DFT results

tetragonal Ag2AlBSe4(101) slab (I-4, #82), outermost layer Se, subsurface B, from the bulk band edges
functional: DFT-r2SCAN
surface ionization energy: 5.90 eV

monoclinic Zn2MoO4(TeO3) (P21, #4), (101) facet, outermost layer Zn, subsurface O, from the bulk band edges
functional: DFT-HSE06
surface ionization energy: 7.95 eV

triclinic K2S2O8(001) slab (P-1, #2), outermost layer O, subsurface O and K, from the bulk band edges
functional: DFT-HSE06
surface ionization energy: 8.19 eV

monoclinic ordered Mg0.5Zn0.5Br2(011) slab (P21/c, #14)
functional: DFT-r2SCAN
surface ionization energy: 7.46 eV

monoclinic Cu2Al2TeS3(11-1) slab (C2, #5), outermost layer CuAlTeS, subsurface Al, from the bulk band edges
functional: DFT-r2SCAN
surface ionization energy: 5.38 eV

AgSnO(AsO4) (C2/c), (11-1) surface, ending in Ag over O, from the bulk band edges
functional: DFT-HSE06
surface ionization energy: 7.56 eV

tetragonal BaAgSeF(100) slab (P4/nmm, #129), outermost layer BaAgSeF, subsurface BaAgSeF, from the bulk band edges
functional: DFT-HSE06
surface ionization energy: 4.50 eV

orthorhombic KLi2BO3(100) slab (Pnma, #62), outermost layer K, subsurface O, from the bulk band edges
functional: DFT-r2SCAN
surface ionization energy: 4.75 eV